Computed values

| Formula | Symmetry | System | Method | Remark | Result |
|---|---|---|---|---|---|
| GdB2C | P42/mbc | - | DFT (r2SCAN) | - | density 7.16 g/cm³; energy above competing phases 13 meV/atom; cohesive energy 6.54 eV/atom; states at Fermi level 0.13 per eV per atom |
| Cr3Ti4(PO4)6 | P-1 | - | hybrid DFT (HSE06) | - | sizes of the largest moments within atomic spheres (Cr) 3.19 μB; sizes of the largest moments within atomic spheres (Ti) 0.69 μB |
| film of Pm-3m HoTl (110) on Fd-3m La2Hf2O7 (110) | - | - | r2SCAN+rVV10 | this method failed a lab check: work of separation | work of separation 1.31 J/m² |
| YScCO | P63mc | - | DFT (PBEsol) | doubtful | static dielectric constant 22.9 |
| Sr2VF6 | P21/c | - | r2SCAN+U | - | mean Bader basin volume (Sr) 16.5 Å³; mean Bader basin volume (V) 9.7 Å³; mean Bader basin volume (F) 15.4 Å³ |
| BaSrCuGe | R3m | - | r2SCAN+rVV10 | - | interband ε2 (0.5 eV) 27; interband ε2 (0.75 eV) 21; interband ε2 (1 eV) 24; interband ε2 (1.25 eV) 15; interband ε2 (1.5 eV) 12; interband ε2 (2 eV) 8.9 |
| F-terminated diamond (110) with a V3Pt overlayer | - | - | DFT (r2SCAN) | - | interface energy -2.03 J/m² |
| interface between Cd (0001) and LaScO3 (001) (orthorhombic perovskite structure) | - | - | r2SCAN+rVV10 with HSE06 band edges | - | electron barrier 2.33 eV |
| YRhPdZn | F-43m | (110)-oriented surface, 6.8 Å film | optB86b-vdW | - | work function 3.81 eV |
| LaAu2ZnGa | I-4m2 | - | DFT (r2SCAN) | - | bulk modulus 98 GPa |
| LaRu2Al3 | Cmcm | - | DFT (r2SCAN) | - | unscreened plasma energy of free electrons 3.38 eV; least unscreened plasma energy over polarisations 3.19 eV; lowest plasmon 15.54 eV; plasmonic quality −ε1/ε2 at 633 nm 0.45; sunlight absorbed by an opaque piece 40 %; daylight through a 10 nm film 35 % |
| Ti5In4Ga | P4/mmm | - | hybrid DFT (HSE06) | - | calculated band gap 0.00 eV |